Calculated properties

- LaHfNbO$_6$ (lanthanum hafnium niobium oxide) in P-31c, at 600 kelvin: r²SCAN lattice heat conductivity 2.0 W/(m K), κ$_{lat}$ without phonon-isotope scattering 2.0 W/(m K), lattice thermal conductivity at a grain size of 100 nm 1.8 W/(m K), phonon thermal diffusivity 0.75 mm²/s, ρc_v 2.70 MJ/(m³ K), heat-capacity-weighted anharmonic linewidth (% of frequency) 6.6
- SrCa$_5$O$_6$ (strontium calcium oxide) in C2/m, at 600 kelvin: r²SCAN phonon thermal conductivity along the a axis 4.5 W/(m K), b-axis lattice thermal conductivity 4.1 W/(m K), lattice thermal conductivity κ$_l$ in the c direction 4.6 W/(m K)
- omeiite (OsAs$_2$), at 300 kelvin: r²SCAN phonon thermal conductivity along the a axis 28 W/(m K), b-axis lattice thermal conductivity 30 W/(m K), lattice thermal conductivity κ$_l$ in the c direction 31 W/(m K)
- Sr$_4$CaTe$_5$ (strontium calcium telluride) in I4/mmm, at 600 kelvin: r²SCAN+rVV10 phonon thermal conductivity along the a axis 3.8 W/(m K), b-axis lattice thermal conductivity 3.8 W/(m K), lattice thermal conductivity κ$_l$ in the c direction 2.8 W/(m K)